Calculated properties

Rb3BN2 (C2/c); r2SCAN; total magnetic moment: 0.00 μB per formula unit
InCo2Sc2 (P4/mbm); r2SCAN (remark: the magnetic order is undecided); total magnetic moment: 1.87 μB per formula unit
Ni6PdFe5 (Immm); LDA (VWN) (remark: another spin order may be lower); total magnetic moment: 17.02 μB per formula unit
ScVO2Cl2 (Pmm2); MS1 (remark: other calculations of this phase find no net moment); total magnetic moment: 2.00 μB per formula unit
FeNiCs2O4 (Cmc2_1); r2SCAN+U (remark: the magnetic order is undecided); total magnetic moment: 2.0 μB per formula unit
Ti4N4F (I4/mmm); r2SCAN; total magnetic moment: 0.00 μB per formula unit
InRb2Ge4As7 (Cm); r2SCAN+rVV10; total magnetic moment: 0.00 μB per formula unit
Ni2LaSb2 (P4/nmm); PBEsol; total magnetic moment: 0.00 μB per formula unit
Al2Fe3Si4 (Cmcm); r2SCAN; total magnetic moment: 0.00 μB per formula unit
Sn3Si3Bi (P1); r2SCAN; total magnetic moment: 0.00 μB per formula unit
V2CuAgO4 (P-6m2); SCAN+rVV10 (remark: another spin order may be lower); total magnetic moment: 3.19 μB per formula unit
TaSnSeS (P3m1); r2SCAN; total magnetic moment: 0.00 μB per formula unit
CdSiP2 chalcopyrite; r2SCAN+rVV10; total magnetic moment: 0.00 μB per formula unit
Al3Ba2KSi3 (P-62m); r2SCAN; total magnetic moment: 0.00 μB per formula unit
OsLuH6 (R-3m); SCAN+rVV10 (remark: another spin order may be lower); total magnetic moment: 0.87 μB per formula unit
CrNa3O4 (I-42m); HSE06; total magnetic moment: 1.00 μB per formula unit
CuOs2La2Br (P-3m1); PBE; total magnetic moment: 0.00 μB per formula unit
Pd2Se (Pnma); r2SCAN; total magnetic moment: 0.00 μB per formula unit
Ga2ZrMg (P4/mmm); r2SCAN; total magnetic moment: 0.00 μB per formula unit
W2ULaB8 (Amm2); PBEsol+SOC; total magnetic moment: 0.34 μB per formula unit
Al3CuTaHf (R3m); r2SCAN; total magnetic moment: 0.00 μB per formula unit
Mg4Mo6O15 (Fmm2); r2SCAN; total magnetic moment: 0.00 μB per formula unit
Cu2ZnSiSe4 (I-4); HSE06; total magnetic moment: 0.00 μB per formula unit
Mg4MnSe2Te3 (Imm2); HISS (remark: not the ground state); total magnetic moment: 5.0 μB per formula unit
Pt2SeS3 (R-3m); r2SCAN+rVV10; total magnetic moment: 0.00 μB per formula unit
Mn2LaTeO6 (P1); r2SCAN; total magnetic moment: 0.00 μB per formula unit
Pt2Ta8C7 (P4/mmm); r2SCAN; total magnetic moment: 0.00 μB per formula unit
AgCo3Ca2 (R-3m); HSE06 (remark: another spin order may be lower); total magnetic moment: 4.53 μB per formula unit
Fe2GeO4 (Fd-3m); r2SCAN+U; total magnetic moment: 0.00 μB per formula unit
PbCd16Ge15As32 (P-4); HSEsol; total magnetic moment: 0.00 μB per formula unit
BiCaSiS4 (P4/nnc); r2SCAN; total magnetic moment: 0.00 μB per formula unit
Pt2SmB (P6_222); PBE (remark: 4f moments left out); total magnetic moment: 0.00 μB per formula unit